compound	symmetry	theory	net magnetization [μ_B/atom]
monoclinic Al2B2N4OZn	No. 4	r2SCAN	0.00
Y5Si4	P21/c	r2SCAN	0.05